At the r2SCAN+rVV10 level, glassy SiO2–Al2O3–P2O5 (91.3 mol% SiO2, 5.4 mol% Al2O3, 3.3 mol% P2O5) (remark: a learned potential made the glass; the cells have voids; this method failed its lab check; its conductivities tend to be low) shows a k_AF (T = 300 K) of 0.887 W m⁻¹ K⁻¹ and an α(300 K) of 0.534 mm²/s.

At the r2SCAN+rVV10 level, glassy Si23As18Te18Se41 (at.%) (remark: a learned potential made the glass; this method failed its lab check; its conductivities tend to be low) shows a k_AF (T = 300 K) of 0.130 W m⁻¹ K⁻¹ and an α(300 K) of 0.109 mm²/s.

According to r2SCAN+rVV10, amorphous Sb54Se46 (remark: a learned potential made the glass; this method failed its lab check; its conductivities tend to be low) has a k_AF (T = 300 K) of 0.191 W m⁻¹ K⁻¹ and an α(300 K) of 0.145 mm²/s.

According to r2SCAN+rVV10, glassy Ge34Te15Se51 (at.%) (remark: a learned potential made the glass; this method failed its lab check; its conductivities tend to be low) has a k_AF (T = 300 K) of 0.147 W m⁻¹ K⁻¹ and an α(300 K) of 0.114 mm²/s.